Simulation summary

| Formula | Space group | Method | Result |
|---|---|---|---|
| HfZrO4 | P-4m2 | r2SCAN | O rms displacement ⟨u²⟩^(1/2) per Cartesian component at 0 K 5.5 pm; O rms displacement ⟨u²⟩^(1/2) per Cartesian component at room temperature 8.2 pm; Zr rms displacement ⟨u²⟩^(1/2) per Cartesian component at 0 K 3.3 pm; Zr rms displacement ⟨u²⟩^(1/2) per Cartesian component at room temperature 6.5 pm; Hf rms displacement ⟨u²⟩^(1/2) per Cartesian component at 0 K 2.9 pm; Hf rms displacement ⟨u²⟩^(1/2) per Cartesian component at room temperature 6.6 pm |
| corundum-type Mg4Ta2O9 | P-3c1 | r2SCAN | O rms displacement ⟨u²⟩^(1/2) per Cartesian component at 0 K 5.2 pm; O rms displacement ⟨u²⟩^(1/2) per Cartesian component at room temperature 7.1 pm; Mg rms displacement ⟨u²⟩^(1/2) per Cartesian component at 0 K 5.0 pm; Mg rms displacement ⟨u²⟩^(1/2) per Cartesian component at room temperature 7.2 pm; Ta rms displacement ⟨u²⟩^(1/2) per Cartesian component at 0 K 2.7 pm; Ta rms displacement ⟨u²⟩^(1/2) per Cartesian component at room temperature 5.6 pm |